Computed values

Formula	Space group	Method	Result
CaAl$_{2}$Te$_{4}$	No. 97	PET-OMAD-S (machine-learned potential)	conventional cell volume 423.8 Å³; number of atoms in the cell 14; volume per atom 30.27 Å³
GeWO5	I4mm	PBE	cell volume V (14 atoms) 231.7 Å³; volume per atom 16.55 Å³
In$_{5}$PAs$_{4}$	No. 119	LDA	unit cell volume 541.5 Å³; number of formula units Z 2; volume per atom 27.08 Å³
CoIBr	No. 98	r²SCAN+U+rVV10	unit cell volume (Z = 8) 822.5 Å³